Computed values

At the r²SCAN+rVV10 level, NaCrSe2 [R-3m] (remark: the magnetic order is undecided) shows a total spin moment of 3.0 μB per formula unit.
According to B3LYP, Ba2ZrON2 [P4/nmm, No. 129] has a net moment of 0.00 μB per formula unit.
At the DFT-PBEsol level, RaPd5 [P6/mmm, No. 191] shows a total magnetic moment of 0.00 μB per formula unit.
At the PBE+U level, Mn4AuNi3O12 [Im-3, No. 204] (remark: another spin order may be lower) shows a net moment of 17.0 μB per formula unit.
According to r²SCAN+D3, PbTaSe2 [P-6m2, No. 187] has a net magnetic moment of 0.00 μB/formula unit.
At the DFT-r2SCAN level, Be9Al2As8 [P-4, No. 81] shows a total magnetic moment of 0.00 μB/formula unit.
According to DFT-HSE06, Rb2KFeF5 [Pmm2, No. 25] has a magnetic moment per formula unit of 0.00 μB.
At the r²SCAN+rVV10 level, La2CoSe [Cmcm] shows a magnetic moment per formula unit of 0.00 μB.